First-principles data

1. In(TeO3)Br (space group P21/c): r²SCAN+rVV10 number of electrons in occupied 5s states per In atom 0.6, normalized first moment of the occupied In 5s projected density of states about the VBM -5.39 eV, number of electrons in occupied 5p states per In atom 0.8, normalized first moment of the occupied In 5p projected density of states about the VBM -3.39 eV, number of electrons in occupied 5s states per Te atom 1.4, normalized first moment of the occupied Te 5s projected density of states about the VBM -8.02 eV
2. La4PdAgAu2 (space group R-3m): r²SCAN K0 68 GPa
3. NaFeF3 (space group Cmcm): r²SCAN+U calculated lowest direct bandgap 3.39 eV
4. Hf2Zr6Pd3Ag (space group P4/mmm): r²SCAN spectral width of the hyperbolic regime 0.00 eV, mean ε2 over 800–2500 nm (interband only, no Drude term) 36
5. MgSn(AsO4)2 (space group C2/m), absolute temperature 600 K: r²SCAN lattice thermal conductivity κL of an individual 100 nm crystallite along the a axis 3.0 W/m-K, phonon thermal conductivity in the b direction inside one 100 nm grain 4.6 W/m-K, c-axis lattice thermal conductivity of a single 100 nm grain 2.7 W/m-K
6. Ag3NbS4 (space group P-43m), Sr_Ag defect: r²SCAN+rVV10 with HSE06 band edges (remark: further charges may be stable) unpaired-electron count n_unp at a net charge of +1 0.00, unpaired-electron count n_unp at a net charge of 0 1
7. Mn5AuS8 (space group F-43m): HSE06 calculated band gap 0.00 eV
8. PdPt2Ag (space group R-3m): r²SCAN Pd 4d PDOS at EF (states/eV/Pd atom) 1.33, Pt 5d PDOS at EF (states/eV/Pt atom) 0.98, Ag 4d PDOS at EF (states/eV/Ag atom) 0.098
9. MoS2 (space group P-6m2): r²SCAN and r²SCAN+rVV10 (remark: signs depend on the cell's orientation) linear EO (Pockels) coefficient r22 0.09 pm/V
10. CsNaPtBr6 (space group P312): r²SCAN r2SCAN band gap before spin-orbit correction 2.06 eV
11. Sr3Ru4Sn4 (space group I-43m): r²SCAN optical reflectivity R at 450 nm 42 %, optical reflectivity R at 550 nm 40 %, optical reflectivity R at 633 nm 45 %, optical reflectivity R at 650 nm 48 %
12. Hf4SiN2 (space group Cmcm), (131)-oriented surface: r²SCAN surface energy 1.87 J/m²